## ScOCl in Pmmn, Ni on Sc's site
r2SCAN+rVV10 with HSE06 band edges results
remark: further charges may be stable
emission bandwidth at 300 K for electron capture by a center of charge 0: 0.60 eV

## Li2TaNbO6 in R3
r2SCAN results
remark: signs depend on the cell's orientation
lattice contribution to the linear electro-optic coefficient r$_{33}$: 23.4 pm/V
lattice contribution to the linear electro-optic coefficient r$_{51}$: 13.7 pm/V
lattice contribution to the linear electro-optic coefficient r$_{13}$: 8.00 pm/V
lattice contribution to the linear electro-optic coefficient r$_{22}$: 3.90 pm/V
lattice contribution to the linear electro-optic coefficient r$_{11}$: -0.49 pm/V
lattice contribution to the linear electro-optic coefficient r$_{41}$: 0.01 pm/V

## Ti$_{3}$Sb in Pm$\bar{3}$m, no. 221
HSE06 results
remark: doubtful: it includes the strain energy of another functional's geometry
formation energy: -0.40 eV atom⁻¹

## Dy$_{2}$Co$_{12}$P$_{7}$ in P$\bar{6}$, no. 174
r2SCAN results
Dy 5d electron count per atom (filled states): 2.6
Dy 5d-band center vs. E$_{F}$ (occupied states): -3.72 eV
Co 3d electron count per atom (filled states): 7.9
Co 3d-band center vs. E$_{F}$ (occupied states): -2.40 eV
P 3p electron count per atom (filled states): 3.7
P 3p-band center vs. E$_{F}$ (occupied states): -5.51 eV